Computed values

Cu5Mn [Amm2, no. 38]
functional: MACE-MPA-0 (machine-learned potential)
remark: not the ground state
volume of the unit cell (12 atoms): 149.2 Å³

SnTiCa2O6 [Amm2, no. 38]
functional: rigid-ion Morse (force field)
remark: doubtful
volume of the unit cell (20 atoms): 243.8 Å³
volume per atom: 12.19 Å³